Calculations on cubic LaS(100) on top of cubic Mg$_{2}$Sn(111) with r²SCAN+rVV10 yield a shortest distance across of 2.54 Å and an interface dipole of -1.06 eV.
With r2SCAN meta-GGA, we obtain for rhombohedral Pt$_{3}$Sn$_{4}$ (R$\bar{3}$m) an electron phonon coupling lambda of 0.44, a three lowest branches share of lambda of 41 %, a superconducting temperature of 0.28 K, a superconducting temperature anisotropic of 0.33 K, a superconducting temperature by McMillan's formula of 0.34 K and a superconducting temperature by Allen and Dynes formula of 0.34 K.
Calculations on Ru(0001)/V-terminated cubic perovskite-type SrVO$_{3}$(001) with r²SCAN+rVV10 yield a work of separation of 2.16 J/m², a work of adhesion (at most twice the metal's surface energy) of 2.16 J/m², a contact angle of 109 degrees and a spacing of 1.97 Å.
With PET-OMat-S (machine-learned potential), we obtain for rhombohedral Ga$_{3}$InP$_{2}$Sb$_{2}$ (R3m) an energy of formation of -0.15 eV per atom.
With r2SCAN meta-GGA, we obtain for amorphous Co52Fe35B13 (remark: a learned potential made the glass) a density of 8.079 g/cm³, a mean coordination of 12.45, a mean bond length of 2.475 Å and a formation energy of 0.032 eV/atom.
With r2SCAN meta-GGA, we obtain for La2Cu3 (Cmce) an absorption of a small sphere in water (400 to 700 nm) of 21 μm²/μm³ and an absorption of a small sphere in water (700 to 1350 nm) of 3.9 μm²/μm³.
With r²SCAN+rVV10, we obtain for hexagonal InMo$_{3}$Se$_{3}$ (P6$_{3}$/m) a colour CIELAB (L*) of 75, a colour CIELAB (a*) of -2, a colour CIELAB (b*) of 2 and a colour CIELAB (C*) of 3.
With r2SCAN meta-GGA, we obtain for Ruddlesden-Popper Ca$_{3}$O$_{7}$Ti$_{2}$ a lattice thermal conductivity along a at 300 K by the Boltzmann equation in r2SCAN of 3.32 W/(m K), a lattice thermal conductivity along b at 300 K by the Boltzmann equation in r2SCAN of 3.56 W/(m K), a lattice thermal conductivity along c at 300 K by the Boltzmann equation in r2SCAN of 3.62 W/(m K), a free path beyond which half of the heat is carried at 300 K by the Boltzmann equation in r2SCAN of 16.7 nm, a mean lattice thermal conductivity with one isotope of each element at 300 K by the Boltzmann equation in r2SCAN of 3.51 W/(m K) and a share of the heat-carrying phonons' scattering that is by four-phonon collisions at 300 K by the Boltzmann equation in r2SCAN of 8.8 %.
With TM, we obtain for Nb4Rh4Sn3Sb (P-43m) (+1% biaxial strain in the (111) plane) a calculated band gap of 0.00 eV.
Calculations on the complex formed by fluorine on the oxygen site and nitrogen on the oxygen site in tetragonal HfO$_{4}$Si (I4$_{1}$/amd) with HSE06 hybrid DFT (remark: F_O–N_O(+5) may not be converged; the host may rearrange around F_O–N_O(+5)) yield a binding energy (positive if they attract) (F_O(+1) + N_O(+4) → F_O–N_O(+5)) of -1.43 eV.
Calculations on hexagonal N$_{3}$PbY$_{4}$ (P6$_{3}$/mmc) with HSE06 hybrid DFT yield a calculated band gap of 0.00 eV.
Calculations on orthorhombic NbNiRb$_{2}$S$_{4}$ (Fddd) with r²SCAN+rVV10 yield a calculated band gap of 0.68 eV.